GW (G₀W₀@r2SCAN) gives Cu<sub>2</sub>ZnSiS<sub>4</sub> (copper zinc silicon sulfide) (Pmn2<sub>1</sub>, #31) (+2.25% uniaxial strain along [001]) a calculated smallest valence-to-conduction band gap at the same k-point of 2.212 eV. When unstrained Cu2ZnSiS4 (wurtz-stannite, Pmn21) is measured, the smallest direct gap is 3.32 eV (300 K).